DFT results

Y₃Pt₄Ge₂ in C2/m; DFT-r2SCAN; ε″ (interband, 3 eV): 11; ε″ (interband, 5 eV): 8.5
Y3GaC3 in Pmma; DFT-r2SCAN; ε″ (interband, 3 eV): 8.9; ε″ (interband, 5 eV): 6.5